Simulation summary

Within rMS-RPBEl, CaCuNiP2 (I-4m2, no. 119) is found to have a unit cell volume of 148.7 Å³ and a number of formula units Z of 2.
Within PET-OMAD-S+D3(BJ) (machine-learned potential), GaAl2Sb3 (P3m1) is found to have a unit cell volume of 167.8 Å³, a number of atoms in the cell of 6 and a volume per atom of 27.97 Å³.